Simulation summary

Formula; Space group; Theory; Result
monoclinic Bi₂ZnS₄; C2/m; DFT-r2SCAN; elastic stiffness constant C46 -4.1 GPa
orthorhombic Sc₃PtO; Cmcm; DFT-r2SCAN; "elastic stiffness constant C11 210 GPa; elastic stiffness constant C12 86.2 GPa; elastic stiffness constant C13 94.9 GPa; elastic stiffness constant C22 189 GPa; elastic stiffness constant C23 111 GPa; elastic stiffness constant C33 172 GPa"
orthorhombic Y₃AuN; Cmcm; DFT-r2SCAN; "elastic stiffness constant C11 167 GPa; elastic stiffness constant C12 62.8 GPa; elastic stiffness constant C13 65.4 GPa; elastic stiffness constant C22 146 GPa; elastic stiffness constant C23 64.8 GPa; elastic stiffness constant C33 142 GPa"
tetragonal VPd₂Cu; I4/mmm; DFT-r2SCAN; "elastic stiffness constant C11 231 GPa; elastic stiffness constant C12 146 GPa; elastic stiffness constant C13 139 GPa; elastic stiffness constant C33 250 GPa; elastic stiffness constant C44 102 GPa; elastic stiffness constant C66 129 GPa"